First-principles data

Compound	Symmetry	Method	Remark	Result
La2AuSb	P4/mmm	PET-OMat-S (machine-learned potential)	-	G_VRH 17.22 GPa; Young's modulus E in the Hill approximation 46.99 GPa; C11 79.30 GPa; C12 49.67 GPa; C13 39.64 GPa; C33 104.2 GPa
Sr2BiSbO6	R-3	MACE-MPA-0 (machine-learned potential)	-	G_VRH 42.86 GPa; Young's modulus E in the Hill approximation 114.6 GPa; C11 206.7 GPa; C12 102.9 GPa; C13 72.10 GPa; C33 162.7 GPa
tetragonal Ti8MnFe5Pd2	I4/mmm, #139	SevenNet-0 (machine-learned potential)	-	G_VRH 36.92 GPa; Young's modulus E in the Hill approximation 103.5 GPa; largest normal-mode wavenumber at the simulation cell's Brillouin-zone center 291.9 1/cm; excess enthalpy over a mechanical mixture of P4/mmm Ti4Mn3Pd and P4/mmm Ti4Fe3Pd -14.91 meV atom⁻¹; Poisson's ratio (Hill) 0.401; polycrystalline P-wave velocity 5.637 km s⁻¹
Ga2Al5P4Bi3	R3m	PET-OMAD-S (machine-learned potential)	-	G_VRH 24.73 GPa; Young's modulus E in the Hill approximation 65.12 GPa; C11 91.17 GPa; C12 43.26 GPa; C13 38.05 GPa; C33 113.3 GPa
hexagonal MnPdNi6	P-6m2, #187	PET-OMat-S (machine-learned potential)	-	G_VRH 69.36 GPa; Young's modulus E in the Hill approximation 184.7 GPa; C11 290.9 GPa; C12 144.7 GPa; C13 113.3 GPa; C33 319.4 GPa
monoclinic AgHg2InSeS3	Cm, #8	DFT-PBEsol	-	G_VRH 15.47 GPa; Young's modulus E in the Hill approximation 42.63 GPa; largest normal-mode wavenumber at the simulation cell's Brillouin-zone center 294.7 1/cm; excess enthalpy over a mechanical mixture of I-42m AgHg2InS4 and I-42m AgHg2InSe4 1.907 meV atom⁻¹; Poisson's ratio (Hill) 0.378; polycrystalline P-wave velocity 3.474 km s⁻¹
orthorhombic Sc2SSe2	Immm, #71	MACE-MPA-0 (machine-learned potential)	-	G_VRH 33.46 GPa; Young's modulus E in the Hill approximation 79.57 GPa; Poisson's ratio (Hill) 0.189; polycrystalline P-wave velocity 4.692 km s⁻¹; transverse elastic wave velocity in the polycrystal 2.905 km s⁻¹; Debye temperature derived from elastic moduli 333.2 K
KBe4As3	P4/mmm	PET-OMat-S (machine-learned potential)	-	G_VRH 29.91 GPa; Young's modulus E in the Hill approximation 73.50 GPa; C11 132.2 GPa; C12 2.48 GPa; C13 19.53 GPa; C33 69.69 GPa
CsHgInBr6	P312	DFT-PBEsol	-	G_VRH 4.04 GPa; Young's modulus E in the Hill approximation 11.00 GPa; C11 23.59 GPa; C12 13.78 GPa; C13 9.58 GPa
orthorhombic ScAgSiSn	Pmmm, #47	PET-OMat-S (machine-learned potential)	-	G_VRH 26.19 GPa; Young's modulus E in the Hill approximation 70.50 GPa; Poisson's ratio (Hill) 0.346; polycrystalline P-wave velocity 4.174 km s⁻¹; transverse elastic wave velocity in the polycrystal 2.025 km s⁻¹; Debye temperature derived from elastic moduli 251.8 K
rhombohedral Pb2CdSnTe4	R3m, #160	PET-OMat-S (machine-learned potential)	-	G_VRH 10.92 GPa; Young's modulus E in the Hill approximation 29.46 GPa; C11 49.18 GPa; C12 30.12 GPa; C13 23.99 GPa; C33 41.57 GPa
Ag2Pd3Sn2	R3m	PET-OMAD-S (machine-learned potential)	-	G_VRH 22.88 GPa; Young's modulus E in the Hill approximation 64.48 GPa; C11 163.0 GPa; C12 119.6 GPa; C13 85.97 GPa; C33 158.7 GPa
orthorhombic WRuCoNi	Pmmm, #47	DFT-HSE06	doubtful	G_VRH 112.0 GPa; Young's modulus E in the Hill approximation 294.2 GPa; Poisson's ratio (Hill) 0.313; polycrystalline P-wave velocity 5.592 km s⁻¹; transverse elastic wave velocity in the polycrystal 2.916 km s⁻¹; Debye temperature derived from elastic moduli 416.5 K
monoclinic LiLu2OsO6	P2_1/c, #14	SevenNet-0 (machine-learned potential)	-	G_VRH 42.29 GPa; Young's modulus E in the Hill approximation 110.4 GPa; Poisson's ratio (Hill) 0.305; polycrystalline P-wave velocity 3.999 km s⁻¹; transverse elastic wave velocity in the polycrystal 2.118 km s⁻¹; Debye temperature derived from elastic moduli 313.8 K
orthorhombic HgSnBiP	I2_12_12_1, #24	PET-OMat-S (machine-learned potential)	-	G_VRH 12.21 GPa; Young's modulus E in the Hill approximation 33.13 GPa; Poisson's ratio (Hill) 0.357; polycrystalline P-wave velocity 2.772 km s⁻¹; transverse elastic wave velocity in the polycrystal 1.307 km s⁻¹; Debye temperature derived from elastic moduli 137.2 K
hexagonal Ba2Ag2AsSb	P-6m2, #187	PET-MAD-S 1.6 (machine-learned potential)	-	G_VRH 30.28 GPa; Young's modulus E in the Hill approximation 74.42 GPa; C11 98.38 GPa; C12 31.39 GPa; C13 22.77 GPa; C33 69.02 GPa